orthorhombic BCsLi$_{2}$S$_{3}$ (Pnma, orthorhombic), at 300 K
functional: r²SCAN
median free path (heat carriers): 2.1 nm
median speed (heat carriers): 1.4 km/s
median lifetime (heat carriers): 1.8 ps

orthorhombic Cl$_{5}$Dy$_{3}$S$_{2}$ (Pnma, orthorhombic), at 300 K
functional: r²SCAN
median free path (heat carriers): 10 nm
median speed (heat carriers): 2.0 km/s
median lifetime (heat carriers): 5.1 ps

monoclinic Na$_{3}$ScSe$_{6}$Y$_{2}$ (C2/m, monoclinic), at 600 K
functional: r2SCAN+rVV10
median free path (heat carriers): 8.4 nm
median speed (heat carriers): 2.1 km/s
median lifetime (heat carriers): 4.1 ps

triclinic Ag$_{2}$CdGa$_{2}$S$_{8}$Zn$_{3}$ (P1, triclinic), at 300 K
functional: r²SCAN
median free path (heat carriers): 140 nm
median speed (heat carriers): 2.1 km/s
median lifetime (heat carriers): 61 ps

olivine-type CaGaO$_{4}$Y (Pnma, orthorhombic), at 600 K
functional: r²SCAN
median free path (heat carriers): 31 nm
median speed (heat carriers): 3.4 km/s
median lifetime (heat carriers): 7.6 ps

monoclinic Ca$_{5}$O$_{6}$Sr (C2/m, monoclinic), at 300 K
functional: r²SCAN
median free path (heat carriers): 48 nm
median speed (heat carriers): 4.1 km/s
median lifetime (heat carriers): 9.7 ps

monoclinic FLa$_{2}$NSe (C2/m, monoclinic), at 600 K
functional: r²SCAN
median free path (heat carriers): 9.1 nm
median speed (heat carriers): 2.1 km/s
median lifetime (heat carriers): 4.6 ps

orthorhombic AlInO$_{4}$Zn (Cmcm, orthorhombic), at 600 K
functional: r²SCAN
median free path (heat carriers): 49 nm
median speed (heat carriers): 3.5 km/s
median lifetime (heat carriers): 12 ps

rock-salt ScS (Fm-3m), at 300 K
functional: r²SCAN
median free path (heat carriers): 320 nm
median speed (heat carriers): 4.1 km/s
median lifetime (heat carriers): 75 ps

Sr4TeSe3 (P2/c), at 300 K
functional: r2SCAN+rVV10
median free path (heat carriers): 38 nm
median speed (heat carriers): 2.0 km/s
median lifetime (heat carriers): 17 ps

K2LiInAs2 (Cmce), at 300 K
functional: r2SCAN+rVV10
median free path (heat carriers): 26 nm
median speed (heat carriers): 2.0 km/s
median lifetime (heat carriers): 11 ps

1T-hafnium(IV) selenide, at 300 K
functional: r2SCAN+rVV10
median free path (heat carriers): 70 nm
median speed (heat carriers): 2.5 km/s
median lifetime (heat carriers): 23 ps

monoclinic Y$_{4}$Al$_{2}$O$_{9}$ (P2$_{1}$/c, monoclinic), at 300 K
functional: r²SCAN
median free path (heat carriers): 29 nm
median speed (heat carriers): 3.4 km/s
median lifetime (heat carriers): 8.0 ps

MgSnSb2 (I-42d), at 600 K
functional: r2SCAN+rVV10
median free path (heat carriers): 140 nm
median speed (heat carriers): 1.8 km/s
median lifetime (heat carriers): 61 ps

monoclinic Ba$_{3}$O$_{9}$PtRuY (C2/m, monoclinic), at 600 K
functional: r²SCAN
median free path (heat carriers): 5.9 nm
median speed (heat carriers): 2.4 km/s
median lifetime (heat carriers): 2.7 ps

CuSc5Te8 (F-43m), at 300 K
functional: r2SCAN+rVV10
median free path (heat carriers): 65 nm
median speed (heat carriers): 1.7 km/s
median lifetime (heat carriers): 30 ps

orthorhombic iridium(IV) fluoride (IrF$_{4}$) (Fdd2, orthorhombic), at 600 K
functional: r²SCAN
median free path (heat carriers): 16 nm
median speed (heat carriers): 1.9 km/s
median lifetime (heat carriers): 7.6 ps

tetragonal BeTe$_{4}$Zn$_{3}$ (I$\bar{4}$2m, tetragonal), at 300 K
functional: r2SCAN+rVV10
median free path (heat carriers): 380 nm
median speed (heat carriers): 2.1 km/s
median lifetime (heat carriers): 170 ps

orthorhombic O$_{4}$PdY$_{2}$ (Pbca, orthorhombic), at 600 K
functional: r²SCAN
median free path (heat carriers): 7.8 nm
median speed (heat carriers): 2.9 km/s
median lifetime (heat carriers): 2.7 ps

orthorhombic CaGe$_{2}$O$_{5}$, at 600 K
functional: r²SCAN
median free path (heat carriers): 25 nm
median speed (heat carriers): 3.9 km/s
median lifetime (heat carriers): 5.7 ps

rhombohedral O$_{12}$SeY$_{6}$ (R$\bar{3}$, rhombohedral), at 600 K
functional: r²SCAN
median free path (heat carriers): 18 nm
median speed (heat carriers): 3.5 km/s
median lifetime (heat carriers): 4.9 ps

Sr2Mg2Sb3 (C2/m), at 600 K
functional: r2SCAN+rVV10
median free path (heat carriers): 12 nm
median speed (heat carriers): 2.0 km/s
median lifetime (heat carriers): 5.7 ps

orthorhombic yttrium oxide fluoride (YOF) (Pnma, orthorhombic), at 300 K
functional: r²SCAN
median free path (heat carriers): 20 nm
median speed (heat carriers): 3.5 km/s
median lifetime (heat carriers): 5.1 ps

monoclinic O$_{5}$PtSe$_{2}$ (C2/c, monoclinic), at 600 K
functional: r2SCAN+rVV10
median free path (heat carriers): 11 nm
median speed (heat carriers): 1.8 km/s
median lifetime (heat carriers): 6.2 ps